{"formula": "Ca2Fe2O5", "sg": "Pnma", "xc": "B3LYP", "calculated minimum direct band gap [eV]": 3.29}
{"formula": "monoclinic MgSn5Te6", "sg": "C2/m, #12", "xc": "HSE06", "calculated minimum direct band gap [eV]": 0.58, "calculated SOC-corrected band gap [eV]": 0.32, "calculated SOC-corrected minimum direct gap [eV]": 0.37}